Simulation summary

Task: estimate the vdW-DF-cx result for ZrMg2S3O (space group Cm, #8).
Answer: cell volume per atom 20.3 Å³/atom

Q: What does r2SCAN meta-GGA give for Au2Pb on 4H-SiC(0001)?
A: The interfacial energy γ is 1.31 J m-2.

Task: estimate the WC result for Ba2CN2BrCl (space group Cm, #8).
Answer: cell volume per atom 25.2 Å³/atom

Q: What does r²SCAN+rVV10 with HSE06 band edges give for Os(0001) on YTaO4(010) (M′-fergusonite structure)?
A: The electron injection barrier is 1.44 eV.